rock-salt MgS (Fm-3m) | GW (G₀W₀@PBE) | theoretical VBM–CBM gap 4.19 eV
Li3CaC2 (P-1) | DFT-r2SCAN | calculated density 1.46 g cm⁻³ | energy relative to competing phases 91 meV/atom | atomization energy per atom 3.72 eV per atom | DOS at the Fermi level 0.26 per eV per atom
NiCuBe2 (Fm-3m) | DFT-r2SCAN | total magnetic moment per atom 0.00 μB/atom
CsTlBa2I6 (R3) | DFT-PBE | cell volume per atom 57.1 Å³ per atom
Si2ON2 (disilicon dinitride oxide) (C2/c), non-spin-polarized | DFT-r2SCAN | calculated density 4.15 g cm⁻³ | atomization energy per atom 5.80 eV per atom [experiment: Si2ON2 (sinoite, Cmc21): density = 2.84 g/cm³]
B2O3 (boron oxide) (R-3c), sheet, 2-layer stack | rev-vdW-DF2 | cleavage energy Ecl 0.28 J/m²
Li3PdH3 (P4/mmm) | DFT-PBEsol | ħω_p (minimum over directions) 0.48 eV | maximum plasma frequency over all directions 3.10 eV | r.m.s. velocity on the Fermi surface 6.30 10⁵ m/s | resistivity × mean free path (ρλ) 50.0 10⁻¹⁶ Ω m² | resistivity times electron mean free path along the axis where the product is smallest 33.9 10⁻¹⁶ Ω m² | worst-axis ρλ product 978.1 10⁻¹⁶ Ω m²
C15 CaNi2 (Fd-3m) | vdW-DF-C09 | cell volume per atom 14.7 Å³ per atom